Calculated properties

TiVS2Se2 in P-3m1 by r2SCAN+rVV10 => formation energy -1.22 eV atom⁻¹
LaTeS in P4/nmm, No. 129 by r2SCAN+rVV10 => band center ε_5p − EF of occupied Te states -4.00 eV, S 3p electron count per atom (filled states) 4.7, band center ε_3p − EF of occupied S states -3.75 eV